DFT results

| Formula | Symmetry | Method | Remark | Result |
|---|---|---|---|---|
| SrTl2O2 | R-3m | r2SCAN+D3(BJ) | - | unit cell volume (hexagonal axes, 15 atoms) 310.1 Å³ |
| NbSi2O6 | P-31m | PET-MAD-S 1.6 (machine-learned potential) | - | unit cell volume 81.51 Å³; number of atoms in the cell 9 |
| AlB2-type NbB2 | P6/mmm | SevenNet-0 (machine-learned potential) | - | unit cell volume 28.07 Å³; number of formula units Z 1; volume per atom 9.358 Å³ |
| AgCuSb2S4 | P21/m | r2SCAN meta-GGA | - | unit cell volume 359.0 Å³; number of atoms in the cell 16; volume per atom 22.44 Å³ |
| InGa3O6 | Pc | SevenNet-0 (machine-learned potential) | - | unit cell volume (20 atoms) 209.7 Å³; volume per atom 10.48 Å³ |
| Sr(OH)2 | Pnma | revPBE | it relaxed far from the starting structure | unit cell volume 284.2 Å³; number of formula units Z 4 |
| MoSeTe | C2/m | rev-vdW-DF2 | - | unit cell volume (Z = 4) 282.8 Å³ |
| OH2SeCl2 | P1 | r2SCAN+rVV10 | - | unit cell volume 104.5 Å³; number of atoms in the cell 6 |
| PtInSi | P4/nmm | MACE-MPA-0 (machine-learned potential) | - | unit cell volume 114.7 Å³; number of atoms in the cell 6; volume per atom 19.12 Å³ |
| SrZrTeO6 | P312 | r2SCAN meta-GGA | - | unit cell volume (Z = 1) 133.6 Å³ |
| barium iron molybdenum oxide | P4/mmm | GGA-PBEsol | - | unit cell volume 129.7 Å³; number of atoms in the cell 10 |
| Li7W5O16 | P1 | r2SCAN+U | - | unit cell volume (Z = 1) 292.9 Å³ |